DFT-PBE gives MnAs (Pnma) a magnetic moment per formula unit of 1.62 μB.
DFT-HSE06 gives Li<sub>2</sub>BaHfGe<sub>2</sub>O<sub>8</sub> (P-3) a net magnetic moment of 0.00 μB per formula unit.